Computed values

| formula | symmetry | functional | result |
|---|---|---|---|
| cubic Nb2WMo | Fm-3m | MS1 | conventional cell volume 265.2 Å³; number of atoms in the cell 16; volume per atom 16.58 Å³ |
| monoclinic Ba3CaMoO7 | P2_1 | r2SCAN | volume of the unit cell 402.5 Å³; number of atoms in the cell 24 |
| cubic Sc6Al2CO | Fm-3m | SevenNet-0 (machine-learned potential) | unit cell volume (Z = 4) 706.3 Å³ |
| tetragonal osmium disilicide (OsSi2) | P4/mmm | r2SCAN | unit cell volume 43.78 Å³; number of atoms in the cell 3 |
| hexagonal ZrBrCl | P-6m2 | r²SCAN+rVV10 | cell volume V 139.0 Å³; number of formula units Z 2 |
| orthorhombic Nb2HfSi6 | C222 | PET-OMat-S (machine-learned potential) | unit cell volume (18 atoms) 274.0 Å³; volume per atom 15.22 Å³ |
| tetragonal CrCu2Pd | P4/mmm | MACE-MPA-0 (machine-learned potential) | unit cell volume (4 atoms) 54.73 Å³; volume per atom 13.68 Å³ |
| trigonal Zn3S2Se | P3m1 | PBEsol | volume of the conventional unit cell (12 atoms) 243.1 Å³ |
| CdZnAl4O8 | F-43m | MACE-MPA-0 (machine-learned potential) | unit cell volume 575.2 Å³; number of atoms in the cell 56 |
| triclinic BaB2SiSe6 | P1 | HSE06 | volume of the conventional unit cell (Z = 1) 227.6 Å³; volume per atom 22.76 Å³ |
| orthorhombic HfNbN2 | Pmm2 | r²SCAN+SOC | unit-cell volume 45.40 Å³; number of formula units Z 1 |
| orthorhombic YPdAl | - | r2SCAN | unit-cell volume (12 atoms) 237.8 Å³ |
| triclinic NaMo2O4 | P-1 | r²SCAN+U | conventional cell volume 189.6 Å³; number of formula units Z 2 |
| monoclinic TiRe2S3Se3 | Cm | rVV10 | unit-cell volume (Z = 2) 358.8 Å³ |
| monoclinic calcium gallogermanate (Ca3Ga2Ge4O14) | C2 | r2SCAN | volume of the conventional unit cell (46 atoms) 564.4 Å³ |
| orthorhombic HfZr2N | Immm | PET-MAD-S 1.6 (machine-learned potential) | volume of the conventional unit cell 145.3 Å³; number of atoms in the cell 8 |